## monoclinic HgCu₂GeSeS₃ (Cm)
the study of doping limits (r2SCAN, against HSE06's band edges) results
EC − EF at the n-type doping limit: 0.14 eV
p-type doping limit relative to the valence band maximum: 0.17 eV
higher of the two doping limits, each measured into the gap from its band edge: 0.17 eV